compound, symmetry, functional, elastic shear modulus [GPa], Young's modulus of elasticity [GPa]
RbHf2S4, No. 11, r²SCAN, 22, 56